At the GFN1-xTB (tight binding) level, Pb2SeTe (R-3m) ((0001) biaxial strain, ε = -1.5%) (remark: without LO-TO splitting) shows a top optical phonon of 190 cm-1.
According to PET-OMAD-S (machine-learned potential), CaMgSc4In6 (C2/m) has an energy of formation of -0.39 eV/atom.
At the r2SCAN + spin-orbit coupling level, K2NiAs2 (Cmcm) (remark: The undoped crystal's own electrons and holes change the coefficient by 10 μV/K or more up to 10¹⁸ per cm³ at 300 K, up to 10²⁰ at 600 K and up to 10²⁰ at 900 K, and the second set's often at heavier doping and lower temperature too. Those values, of which some even have their sign reversed, hang on the gap, and on giving electrons and holes the same relaxation time. r2SCAN usually makes a gap too narrow. HSE06 gives these bands a gap of 1.41 eV) shows a undoped conductivity over relaxation time (c, 300 K) of 0.014 ×10¹⁸ per Ω m s, a undoped conductivity over relaxation time (c, 600 K) of 0.86 ×10¹⁸ per Ω m s and a undoped conductivity over relaxation time (c, 900 K) of 3.9 ×10¹⁸ per Ω m s.
According to DFT (PBEsol), Co7Hf2 (Fmmm) has a phonon-limited resistivity at 300 K along the best direction of 32.20 μΩ cm, a mean spin polarisation of a current that phonons alone scatter of 82 %, a size of the mean spin polarisation of a current that phonons alone scatter of 82 % and a largest spin polarisation along any direction of a current that phonons alone scatter of 84 %.
At the DFT (r2SCAN) level, Pd3BaSi2 (P6/mmm) shows a plasma frequency of 4.19 eV, a rms Fermi velocity of 4.66 ×10⁵ m/s, a resistivity times mean free path of 14.8 ×10⁻¹⁶ Ω m², a lowest plasma frequency of 3.84 eV, a highest plasma frequency of 4.81 eV and a resistivity times mean free path along best axis of 14.2 ×10⁻¹⁶ Ω m².
According to DFT (r2SCAN), Ba2Zn3AlGe4 (P-4m2) has an absorption of a small sphere in water (400 to 700 nm) of 11 μm²/μm³ and an absorption of a small sphere in water (700 to 1350 nm) of 5.9 μm²/μm³.
At the r2SCAN+rVV10 with HSE06 band edges level, the cubic PbTiO3(100)/InGaP2(001) [zincblende (100)] heterojunction shows a valence offset (film less substrate) of -1.49 eV and a conduction offset (film less substrate) of -0.56 eV.
According to r2SCAN+rVV10, TlCsGeO2Se (P-1) has a mean Bader charge (Cs) of 0.85 e, a mean Bader charge (Tl) of 0.59 e, a mean Bader charge (Ge) of 1.98 e, a mean Bader charge (O) of -1.29 e and a mean Bader charge (Se) of -0.84 e.
According to hybrid DFT (HSE06), HfAg3F7 (Cm) has a calculated least direct gap of 3.49 eV, a calculated band gap with spin-orbit coupling of 3.39 eV and a calculated least direct gap with spin-orbit coupling of 3.43 eV.
At the DFT (PBEsol) level, BiTiHf (Pnma) shows an elastic Debye temperature of 252.4 K.
According to r2SCAN+D4, Hg9Lu2Ge4F24 (P-1) (wavelength: 633, thickness: 10) has a redness a* of -1, a yellowness b* of 10, a chroma C* of 10, a share of sunlight that a flat surface absorbs of 48 %, a transmittance of daylight through a film 10 nm thick of 75 % and a width of the hyperbolic range of photon energy of 1.22 eV.
At the r2SCAN+rVV10 level, MnRbP (P4/nmm) shows a hole mass (in the ab plane) of 0.57 m_e.
At the r2SCAN+rVV10 level, LaAsTe (Pnma) shows an elastic constant (C44) of 37.7 GPa, an elastic constant (C55) of 33.0 GPa and an elastic constant (C66) of 61.5 GPa.
According to DFT (r2SCAN), AuZr3O (Cmcm) has a states at Fermi level with spin-orbit coupling of 0.63 per eV per atom.
At the DFT (r2SCAN) level, Pt3Cd on amorphous Al2O3 (remark: a learned potential made the glass) shows a work function of the parted electrode of 4.45 eV and a unrelaxed work of separation of 1.25 J/m².
According to DFT (r2SCAN), a (310)-oriented Ni8ScP2 surface (C2/m) (spin-paired calculation) has a work function of 4.85 eV.